Computed values

Formula, Space group, System, Theory, Cleaving energy [J/m^2]
3R-MoSSe, -, "two-dimensional (2D) nanosheet, 3-layer", PBE+rVV10L, 0.4
rhombohedral TaS₂ (tantalum disulfide), "R3̄m, No. 166", "two-dimensional (2D) nanosheet, 1L", PBE+D3(BJ), 0.6
Sr2CuO2I2, I4/mmm, "sheet, 1 layer", PBE+D3(BJ), 0.3
rhombohedral NiTe (nickel(II) telluride), "R3̄m, No. 166", "two-dimensional (2D) nanosheet, 3-layer", DFT (LDA), 0.6
rhombohedral GaInSeTe, "R3m, No. 160", "two-dimensional (2D) nanosheet, 2-layer", PET-MAD-S 1.6+D3(BJ) (machine-learned potential), 0.3
brucite MgH2O2, P-3m1, "sheet, 2 layers", PBEsol+D3, 1.1
monoclinic ordered InTe₀.₅Se₀.₅, "Cm, No. 8", "two-dimensional (2D) nanosheet, 1L", PBE+D3(BJ), 0.3
3R-niobium disulfide, -, "two-dimensional (2D) nanosheet, 2-layer", PBE+D3(BJ), 0.6
monoclinic HgCd₂Cl₆, "C2/m, No. 12", "two-dimensional (2D) nanosheet, 2-layer", PET-OMat-S+D3(BJ) (machine-learned potential), 0.2
tetragonal In₂SbBi, "P4mm, No. 99", "two-dimensional (2D) nanosheet, 2-layer", vdW-DF-cx, 0.8
hexagonal ordered In₀.₅Ga₀.₅Te, "P6₃mc, No. 186", "two-dimensional (2D) nanosheet, 1L", r²SCAN+D3(BJ)-ATM, 0.2
orthorhombic WCu₂P₂Cl₂, "Fmm2, No. 42", "two-dimensional (2D) nanosheet, 1L", PBE+D3(BJ), 0.4